Calculated properties

Crystal; Space group; System; experiment; Theory; Result
cubic Bi1 Co1 Zr1; F-43m; uniaxial strain ∥ [110]: +1%; -; AM05; theoretical lowest direct bandgap 1.696 eV
tetragonal In1 O8 V2 Y1; I-4; -; -; HSEsol; theoretical lowest direct bandgap 3.562 eV
monoclinic La2Hf2O7 (lanthanum hafnium oxide); C2/m; -; -; hybrid DFT (HSE06); theoretical lowest direct bandgap 5.843 eV
Li2TlAsI6; R-3; +2% uniaxial strain along [0001], other dimensions held; -; hybrid DFT (HSE06); theoretical lowest direct bandgap 2.785 eV
Mg2SnS2Te; P3m1; -; -; HSE03; theoretical lowest direct bandgap 1.854 eV
cubic Ca1 F6 Rb2 Zn1; Fm-3m; -; -; r²SCAN+D4; theoretical lowest direct bandgap 6.698 eV
triclinic C3 F6; P-1; -; -; HSE06+D3(BJ); theoretical lowest direct bandgap 6.814 eV
ScIn2AlN4; P2/m; -; -; hybrid DFT (HSE06); "theoretical lowest direct bandgap 2.658 eV; hole effective mass (harmonic mean over directions) 0.447 m_0"
monoclinic Au1 Cs1 K1 P1; P2_1/m; -; -; B3LYP; theoretical lowest direct bandgap 1.799 eV
trigonal Al2 C2 Ca1; P-3m1; -; -; DFT-PBEsol; theoretical lowest direct bandgap 1.868 eV
cubic CaPbF6 (calcium hexafluoroplumbate); Fm-3m; at 6 GPa; -; BLYP; theoretical lowest direct bandgap 3.779 eV
monoclinic ordered Ge0.5Si0.5O2; Cc; -; -; hybrid DFT (HSE06); theoretical lowest direct bandgap 6.534 eV
Bi2Sb4O8BrCl; I4/mmm; -; -; evGW@r²SCAN; theoretical lowest direct bandgap 2.549 eV
trigonal S6 Sn1 Ti1 Zr1; P3m1; -; -; LAK; theoretical lowest direct bandgap 0.968 eV
monoclinic As2 In2 S1 Se1 Zn2; Pm; -; -; hybrid DFT (HSE06); "theoretical lowest direct bandgap 0.973 eV; median optical excitation energy 5.180 eV"
trigonal Ag1 Sc1 Te2; P3m1; -; -; B3PW91; theoretical lowest direct bandgap 2.170 eV
In3Ga5P2As6; R3m; +1.6% biaxial strain in the (0001) plane; -; GW (G₀W₀@r²SCAN); theoretical lowest direct bandgap 0.709 eV
orthorhombic Bi1 Ga1 O3; Pcca; (010) biaxial strain, ε_∥ = +1.5%, ε_⊥ = 0; -; B1WC; theoretical lowest direct bandgap 3.088 eV
orthorhombic SiS (silicon monosulfide); Imma; -; -; GW (G₀W₀@HSE06); theoretical lowest direct bandgap 1.580 eV
bismuthinite (bismuth(III) sulfide); Pnma; at 4 GPa; Bi2S3 (Pnma): smallest direct gap = 1.7 eV (electrodeposited film); r²SCAN+D3(BJ); theoretical lowest direct bandgap 1.413 eV
Pb4MgS5; R-3m; at 2 GPa; -; HISS; theoretical lowest direct bandgap 1.139 eV
tetragonal ordered Mg0.25Cd0.75Te; P-4m2; -; -; HSE12; theoretical lowest direct bandgap 2.178 eV
tetragonal Mg4 Rb1 Sb3; P4/mmm; at 4 GPa; -; hybrid DFT (HSE06); theoretical lowest direct bandgap 1.196 eV
cubic F1 Na3 Te1; Pm-3m; at 6 GPa; -; DFT-PBEsol; theoretical lowest direct bandgap 3.138 eV
orthorhombic Ag2 Se3 Ti1; Imm2; -; -; PBE0+SOC; theoretical lowest direct bandgap 2.600 eV
trigonal LN; -; (0001) plane strained biaxially by +1%; unstrained LiNbO3 (R3c): smallest direct gap = 3.9 eV (single crystal, 298 K, direct transition); MN15-L; theoretical lowest direct bandgap 4.307 eV
chalcopyrite-type CuPN2; -; -; -; GW (G₀W₀@PBE); theoretical lowest direct bandgap 2.843 eV
orthorhombic Au4 Cs2 K1 Rb1 Se4; Imm2; -; -; TASK; theoretical lowest direct bandgap 3.334 eV
HfS2; R-3m; at 0.5 GPa; -; r²SCAN+D3(BJ); theoretical lowest direct bandgap 2.297 eV
tetragonal BeO (beryllia); P4_2/mnm; uniaxial strain ∥ [100]: -1%; unstrained BeO (P63mc): band gap = 10.6 eV; r²SCANh; theoretical lowest direct bandgap 9.133 eV
cubic potassium hexabromotellurate; -; -; -; evGW@r²SCAN; theoretical lowest direct bandgap 4.113 eV
tetragonal Al1 Ga2 P2 Sb1; I-4m2; at 3 GPa; -; DFT-PBEsol; theoretical lowest direct bandgap 0.512 eV